{"formula": "PdScY", "sg": "Pnma", "xc": "r²SCAN", "Bader charge of Pd [e]": -2.82}